LDA predicts that Ta2Mo3 (Fmmm, orthorhombic) has a density of states within about 0.2 eV of the Fermi level of 0.549 states/eV per atom. r²SCAN predicts that La12Co6Sn (Im-3, cubic) has a mean Bader basin volume (La) of 28.2 Å³, a mean Bader basin volume (Co) of 22.6 Å³ and a mean Bader basin volume (Sn) of 48.3 Å³. r²SCAN+U predicts that CaCuO2 (P4/mmm, tetragonal) has a magnetic moment of 0.00 μB/atom. r²SCAN gives SrFeIO6 (P312, trigonal) an electrons per atom (filled shells, Fe 3d) of 5.7, a band centre from the valence band top (filled shells, Fe 3d) of -4.11 eV, an electrons per atom (filled shells, I 5p) of 1.4, a band centre from the valence band top (filled shells, I 5p) of -6.74 eV, an electrons per atom (filled shells, O 2p) of 5.0 and a band centre from the valence band top (filled shells, O 2p) of -3.06 eV. r²SCAN gives MgPt12B4 (Im-3, cubic) a unscreened plasma energy of free electrons of 2.88 eV, a lowest plasmon of 21.63 eV, a plasmonic quality −ε1/ε2 at 633 nm of 0.18, a sunlight absorbed by an opaque piece of 42 %, a daylight through a 10 nm film of 21 % and a mean interband ε2 from 800 to 2500 nm of 36. r²SCAN + SOC gives valence-band holes in D024 HfPd3 (remark: The undoped crystal's own electrons and holes change the coefficient by 10 μV/K or more up to 10²¹ per cm³ at 300 K, up to 10²¹ at 600 K and up to 10²¹ at 900 K, and the second set's often at heavier doping and lower temperature too. Those values hang on the overlap, and on giving electrons and holes the same relaxation time. HSE06 gives these bands no gap) a Seebeck coefficient at 900 K (doping 1e+18 per cm³) of 7 μV/K, a Seebeck coefficient at 900 K (doping 1e+19 per cm³) of 7 μV/K, a Seebeck coefficient at 900 K (doping 1e+20 per cm³) of 7 μV/K and a Seebeck coefficient at 900 K (doping 1e+21 per cm³) of 9 μV/K. r²SCAN gives the (101) surface of LaIrSiN (P4/nmm) (ending in La over Ir) a work function of 2.47 eV. PBEsol gives LiCd2GaTe4 (I-42m) (remark: without LO-TO splitting) a highest zone-center phonon of 309 cm-1. r²SCAN shifted to the HSE06 gap predicts that NaAlTi3O8 (Cm, monoclinic) has a refractive index at long wavelengths of 2.11, an electronic permittivity of 4.46, a refractive index at 589 nm of 2.18, a birefringence at long wavelengths of 0.062, a birefringence at 589 nm of 0.066 and a Abbe number of 24. PBEsol predicts that MgZrTe2 (P63/mmc, hexagonal) (1 GPa) has a calculated smallest direct gap of 0.494 eV. r²SCAN gives MgRu5Al6 (Immm, orthorhombic) a permittivity at 633 nm (ε1) of 0.52 and a permittivity at 633 nm (ε2) of 21. r²SCAN with HSE06 band edges predicts that Y3Si5 deposited on ZnO (000-1) (remark: this method failed its lab check) has an electron barrier of -0.48 eV and a hole barrier of 2.98 eV.